| compound | space group | theory | result |
|---|---|---|---|
| BaSrPt8B2 | P6/mmm | r²SCAN | states at Fermi level with spin-orbit coupling 0.40 per eV per atom |
| ScTaIr6 intermetallic | No. 123 | r²SCAN | states at Fermi level with spin-orbit coupling 0.73 per eV per atom; cohesive energy with spin-orbit coupling 6.95 eV/atom |
| TaCr3Pt12 | P4/mmm | r²SCAN | states at Fermi level with spin-orbit coupling 1.02 per eV per atom; cohesive energy with spin-orbit coupling 5.42 eV/atom |
| CaAg2Au9 | R-3m | r²SCAN | states at Fermi level with spin-orbit coupling 0.29 per eV per atom |
| IrPd2Sb6 (iridium palladium antimonide) | No. 162 | r²SCAN | states at Fermi level with spin-orbit coupling 0.38 per eV per atom |
| Au6GaSn2 intermetallic | No. 12 | r²SCAN | states at Fermi level with spin-orbit coupling 0.29 per eV per atom |
| RbNiPu2S4 | Cmcm | r²SCAN | states at Fermi level with spin-orbit coupling 0.40 per eV per atom |
| AcVOSe2 | C2/m | r²SCAN | states at Fermi level with spin-orbit coupling 0.08 per eV per atom |
| Mn2Pd4GaSb (manganese palladium gallium antimonide) | No. 166 | r²SCAN | states at Fermi level with spin-orbit coupling 0.38 per eV per atom |
| bct Sn | No. 139 | r²SCAN | states at Fermi level with spin-orbit coupling 0.51 per eV per atom |
| CoRhSb2 | Pnnm | r²SCAN | states at Fermi level with spin-orbit coupling 0.50 per eV per atom |
| K2BiO3 | C2/m | r²SCAN | states at Fermi level with spin-orbit coupling 0.07 per eV per atom |
| BaZnPb intermetallic | No. 194 | r²SCAN | states at Fermi level with spin-orbit coupling 0.16 per eV per atom |
| Mg4Pd3Pt intermetallic | No. 166 | r²SCAN | states at Fermi level with spin-orbit coupling 0.36 per eV per atom |
| Rh3AuAl4 intermetallic | No. 123 | r²SCAN | states at Fermi level with spin-orbit coupling 0.24 per eV per atom |
| Na3PaU2Te6 (sodium protactinium uranium telluride) | No. 12 | r2SCAN+rVV10 | states at Fermi level with spin-orbit coupling 0.34 per eV per atom |
| NiAs-type ScTe | No. 194 | r2SCAN+rVV10 | states at Fermi level with spin-orbit coupling 0.68 per eV per atom |
| YbCuSb2 (ytterbium copper antimonide) | No. 129 | r²SCAN | states at Fermi level with spin-orbit coupling 1.05 per eV per atom |
| CoRh6Pt intermetallic | No. 123 | r²SCAN | states at Fermi level with spin-orbit coupling 1.08 per eV per atom; cohesive energy with spin-orbit coupling 5.17 eV/atom |
| MgCr2Ir3 intermetallic | No. 123 | r²SCAN | states at Fermi level with spin-orbit coupling 0.69 per eV per atom; cohesive energy with spin-orbit coupling 4.91 eV/atom |
| alpha-IrSn4 | - | r²SCAN | states at Fermi level with spin-orbit coupling 0.25 per eV per atom |
| Bi2InSe4 (bismuth indium selenide) | No. 166 | r2SCAN+rVV10 | states at Fermi level with spin-orbit coupling 0.83 per eV per atom |
| HfCoRhIn intermetallic | No. 216 | r²SCAN | states at Fermi level with spin-orbit coupling 0.29 per eV per atom |
| Sr2Ni3CuSn4 | P-4m2 | r²SCAN | states at Fermi level with spin-orbit coupling 0.49 per eV per atom |